HfSe3 (hafnium triselenide) [P21/m, no. 11] (+2.25% shear, axes [100] and [010]) was studied in HSE06+D3(BJ), where its lowest optical phonon at the zone centre (negative if imaginary) equals 51.70 cm⁻¹.
intermetallic MgTi2Ta [P4/mmm, no. 123] was studied in DFT-r2SCAN, where its width of hyperbolic range equals 0.00 eV and its mean interband ε2 from 800 to 2500 nm equals 36.
K2NaMoO3F3 [P42nm, no. 102] was studied in DFT-r2SCAN, where its energy above hull equals 57 meV/atom, its cohesive energy equals 4.56 eV/atom and its density equals 3.40 g/cm³.
Within DFT-r2SCAN, Sc2Ge2O7 [Fd-3m] (remark: has imaginary modes) is found to have a most imaginary phonon frequency of -23 cm-1 and a highest phonon frequency of 871 cm-1.
Within r²SCAN+D3(BJ)-ATM, intermetallic LaZr2Zn [P4/mmm, no. 123] is found to have a volume of 22.8 Å³/atom.
Zr3Ti3N (zirconium titanium nitride) [Fd-3m, no. 227] was studied in DFT-r2SCAN, where its formation energy equals -0.53 eV/atom.
Rb2TeSe2 [Cmc21, no. 36] was studied in r²SCAN+rVV10, where its electrons per atom (filled shells, Se 4p) equals 4.8 and its band centre from the valence band top (filled shells, Se 4p) equals -1.83 eV.
Within DFT-r2SCAN, CaCo2GeAs [I4mm] is found to have a mean Bader charge (Ca) of 1.40 e, a mean Bader charge (Co) of -0.11 e, a mean Bader charge (Ge) of -0.41 e and a mean Bader charge (As) of -0.78 e.